First-principles data

An oxygen interstitial (O_{i}) in PbSb2O6-type CaSb2O6 was studied in r2SCAN with HSE06 band edges, where its emission width at 300 K (electron capture at charge +1) equals 0.86 eV.